Computed values

| formula | symmetry | method | result |
|---|---|---|---|
| M-type LuTaO4 | C2/c | r²SCAN | rms atomic displacement of lutetium per Cartesian direction at 0 K 0.029 Å; rms atomic displacement of tantalum per Cartesian direction at 0 K 0.027 Å; rms atomic displacement of oxygen per Cartesian direction at 0 K 0.054 Å |
| Rb2PtAs2 (rubidium platinum arsenide) | No. 63 | r2SCAN+rVV10 | rms atomic displacement of rubidium per Cartesian direction at 0 K 0.055 Å; rms atomic displacement of platinum per Cartesian direction at 0 K 0.041 Å; rms atomic displacement of arsenic per Cartesian direction at 0 K 0.048 Å |
| As2O4Zn | No. 14 | r2SCAN+rVV10 | rms atomic displacement of zinc per Cartesian direction at 0 K 0.046 Å; rms atomic displacement of arsenic per Cartesian direction at 0 K 0.041 Å; rms atomic displacement of oxygen per Cartesian direction at 0 K 0.062 Å |
| AgCrSe2 (silver chromium selenide) | No. 160 | r²SCAN | rms atomic displacement of silver per Cartesian direction at 0 K 0.070 Å; rms atomic displacement of chromium per Cartesian direction at 0 K 0.043 Å; rms atomic displacement of selenium per Cartesian direction at 0 K 0.041 Å |
| huntite-type Al3B4ErO12 | - | r²SCAN | rms atomic displacement of erbium per Cartesian direction at 0 K 0.032 Å; rms atomic displacement of aluminum per Cartesian direction at 0 K 0.042 Å; rms atomic displacement of boron per Cartesian direction at 0 K 0.049 Å; rms atomic displacement of oxygen per Cartesian direction at 0 K 0.052 Å |
| O9Sb3Y | No. 11 | r²SCAN | rms atomic displacement of yttrium per Cartesian direction at 0 K 0.034 Å; rms atomic displacement of antimony per Cartesian direction at 0 K 0.028 Å; rms atomic displacement of oxygen per Cartesian direction at 0 K 0.054 Å |
| Ba2Pd(AsO4)2 | C2/m | r²SCAN | rms atomic displacement of barium per Cartesian direction at 0 K 0.039 Å; rms atomic displacement of palladium per Cartesian direction at 0 K 0.036 Å; rms atomic displacement of arsenic per Cartesian direction at 0 K 0.038 Å; rms atomic displacement of oxygen per Cartesian direction at 0 K 0.063 Å |
| fluorite-type Al2Pt | No. 225 | r²SCAN | rms atomic displacement of platinum per Cartesian direction at 0 K 0.031 Å; rms atomic displacement of aluminum per Cartesian direction at 0 K 0.051 Å |